At the r²SCAN+rVV10 level, SrGa2BiAs (space group No. 6) shows an elastic shear modulus of 28 GPa and a modulus of elasticity in tension of 70 GPa. According to Boltzmann equation in r²SCAN+U+rVV10, ZrVCl6 (space group No. 163) (remark: without scattering by spins) has a minimum over directions of the lattice thermal conductivity κl at room temperature from Boltzmann transport using r2SCAN with a Hubbard U correction of 0.69 W/(m·K), a ratio of maximum to minimum directional lattice thermal conductivity at room temperature from r2SCAN+U with van der Waals corrections of 4.22 and an average lattice thermal conductivity at room temperature from the Boltzmann transport equation with r2SCAN+U of 2.16 W/(m·K). According to r²SCAN+rVV10 with HSE06 band edges, orthorhombic KO(110) grown on rhombohedral BaTiO3(11-20) has a barrier height for holes going from KO to BaTiO3 of 1.38 eV and a barrier height for electrons going from BaTiO3 to KO of 1.96 eV. At the r2SCAN meta-GGA level, BaHg2Tl2 (space group No. 136) shows a CIE 1976 lightness of 84, an a* of -1, a CIELAB b* of 1 and a C* (CIELAB color) of 1. According to r2SCAN meta-GGA, Mg2AuZn3 (space group No. 166) has a ΔEf of -0.3 eV/atom. At the r²SCAN+rVV10 level, CaLaSb4 (space group No. 65) shows an atomic volume of 33 Å³/atom. At the r2SCAN meta-GGA level, hexagonal Tb(OH)3 (space group P63/m) shows a mean on-site interatomic force constant (IFC) for Tb of 244 N/m, a mean on-site interatomic force constant (IFC) for O of 375 N/m and a mean on-site interatomic force constant (IFC) for H of 285 N/m. At the OFR2 level, a neutral Nb-on-Zr antisite (Nb_Zr) in ZrNbGe2Sb2 (space group No. 99) (24-atom cell, from the pure elements) (remark: doubtful: it includes the strain energy of another functional's geometry) shows an energy of formation of 1.0 eV. At the r²SCAN+U level, Rh3IrW2O12 (space group No. 35) shows an elastic shear modulus of 89 GPa and a modulus of elasticity in tension of 239 GPa. At the r2SCAN meta-GGA level, Mo2GaC MAX phase (space group P63/mmc) shows a phonon cutoff energy of 80 meV. At the r²SCAN+rVV10 level, Cs2TlScBr6 (space group No. 148) shows a Cs 5p orbital occupancy per atom of 6.0, a normalized first moment of the occupied Cs 5p projected density of states about the VBM of -7.03 eV, a Tl 6s orbital occupancy per atom of 1.9, a normalized first moment of the occupied Tl 6s projected density of states about the VBM of -3.22 eV, a Tl 6p orbital occupancy per atom of 0.9 and a Sc 3d orbital occupancy per atom of 1.6. According to r²SCAN+rVV10, PdBrF (space group No. 166) has a distance to the convex hull of 64 meV per atom, a cohesive energy of the solid of 3.12 eV/atom and a theoretical density of 5.34 g cm⁻³.